First-principles data

r2SCAN+rVV10 gives rock-salt YN (Fm-3m) a cell volume V (Z = 4) of 116.6 Å³.
MS0 predicts that Cs3 Nb1 Po4 (I4̄3m, cubic) has a unit cell volume of 833.7 Å³ and a number of atoms in the cell of 16.
BLYP gives B4 Tb1 (P4/mbm, tetragonal) a cell volume V (20 atoms) of 209.2 Å³ and a volume per atom of 10.46 Å³.
MACE-MPA-0 (machine-learned potential) predicts that La1 Lu1 O6 Sc2 (P4/mmm, tetragonal) has a unit cell volume of 131.0 Å³, a number of atoms in the cell of 10 and a volume per atom of 13.10 Å³.
GGA-PBEsol gives Au2 Ga1 Sr1 Zn1 (F222, orthorhombic) a conventional cell volume of 421.4 Å³ and a number of atoms in the cell of 20.
r²SCAN predicts that Cu4SnS5 (I-4m2) has a cell volume V (20 atoms) of 381.6 Å³.
MEAM (force field) gives Pt (Cmcm) (remark: doubtful) a cell volume V of 60.20 Å³, a number of atoms in the cell of 4 and a volume per atom of 15.05 Å³.
EAM (force field) predicts that TiCoAl2 (P3m1) (remark: doubtful: it relaxed to a cell whose proportions differ from the given one's by over 8%) has a cell volume V (Z = 1) of 62.42 Å³ and a volume per atom of 15.60 Å³.
MACE-MPA-0+D3(BJ) (machine-learned potential) predicts that B1 Ga1 N2 (P4̄m2, tetragonal) has a volume of the conventional unit cell (Z = 1) of 33.25 Å³ and a volume per atom of 8.312 Å³.
PET-MAD-S 1.6 (machine-learned potential) predicts that Rh2PtCu3 (Amm2) has a cell volume of 156.6 Å³ and a number of formula units Z of 2.
r²SCAN predicts that Rh1 Ta1 (Pmma, orthorhombic) has a unit cell volume of 187.6 Å³ and a number of formula units Z of 6.
LDA gives B3 Ga1 Sb4 (P4̄3m, cubic) a volume of the unit cell (Z = 1) of 158.7 Å³.